compound, space group, theory, worst-axis ρ_0λ [×10⁻¹⁶ Ω m²]
orthorhombic BaCuSn2, Cmcm, r2SCAN, 42.9